Computed values

## Au2Ti (I4/mmm)
r2SCAN0 results
Ti spin magnetic moment m_s: 0.99 μ_B